| Compound | Space group | Case | Functional | Remark | Adsorption energy of atomic carbon at the GGA-RPBE level [eV] |
|---|---|---|---|---|---|
| ZrNiIr | Imma | slab: large | RPBE | +1.06 eV and +0.93 eV on other faces | 1.30 |